Computed values

Ba3Sc2Bi4 (C2/m) was studied in PET-MAD-S 1.6 (machine-learned potential), where its unit cell volume equals 722.6 Å³, its number of formula units Z equals 2 and its volume per atom equals 40.14 Å³. MoTa3 (Fm-3m) was studied in PET-MAD-S 1.6 (machine-learned potential), where its volume of the unit cell equals 278.4 Å³, its number of atoms in the cell equals 16 and its volume per atom equals 17.40 Å³. NbHf3C2Si2 (P-6m2) was studied in r2SCAN, where its volume of the conventional unit cell (16 atoms) equals 240.1 Å³. SnAlNaTe4 (I-4) was studied in r2SCAN, where its unit cell volume equals 526.1 Å³, its number of atoms in the cell equals 14 and its volume per atom equals 37.58 Å³.